DFT results

## Eu2W3O12 [C2/c]
PBE+D3 results
remark: D3 may have made this false
a-axis length: 7.720 angstrom
unit cell dimension b: 11.564 angstrom
unit-cell parameter c: 11.581 angstrom
lattice angle β: 109.71 degrees